Hg3Te2Se in Imm2 by r2SCAN+rVV10 → total spin moment 0.00 μB/formula unit
W2VN3 in Immm by PBE (remark: not the ground state) → total spin moment 1.70 μB/formula unit
NaTl2 in Fd-3m by r2SCAN → total spin moment 0.00 μB/formula unit
SrMg5Ge3 in Pnma by r2SCAN → total spin moment 0.00 μB/formula unit
HfVSe4 in P2/m by LDA → total spin moment 1.10 μB/formula unit
Fe2P-type Pt2Ge by r2SCAN+rVV10 → total spin moment 0.00 μB/formula unit
Zr9V4S in Cmcm by r2SCAN → total spin moment 0.00 μB/formula unit
RbTl4Cl5 in Pmn21 by r2SCAN+rVV10 → total spin moment 0.00 μB/formula unit